DFT results

CuSiAsS (Pmn2<sub>1</sub>, No. 31) by HSE06 hybrid DFT → cell volume 154.6 Å³, number of formula units Z 2
Au<sub>2</sub>NaCs (R-3m, No. 166) by r²SCAN+rVV10 → cell volume (hexagonal axes) 382.2 Å³, number of formula units Z 3
ZrLuBa<sub>2</sub>HO<sub>5</sub> (I4mm, No. 107) by r2SCAN meta-GGA → cell volume (20 atoms) 310.2 Å³
AlZn<sub>3</sub>Nb<sub>2</sub> (P6<sub>3</sub>/mmc, No. 194) by r2SCAN meta-GGA → cell volume 179.2 Å³, number of formula units Z 2
MgSr<sub>3</sub>N (Pm-3m, No. 221) by HSE12+SOC → cell volume 153.7 Å³, number of atoms in the cell 5, volume per atom 30.74 Å³
Fe<sub>3</sub>Co<sub>3</sub>P<sub>4</sub> (Pmm2, No. 25) by DFT (PBE) → cell volume (Z = 1) 117.2 Å³, volume per atom 11.72 Å³
PtRu (P4/mmm, No. 123) by DFT (PBEsol) → cell volume 28.24 Å³, number of formula units Z 1, volume per atom 14.12 Å³
Al<sub>4</sub>Ti<sub>2</sub>W<sub>3</sub> (C222, No. 21) by DFT (PBE) → cell volume (18 atoms) 286.7 Å³, volume per atom 15.93 Å³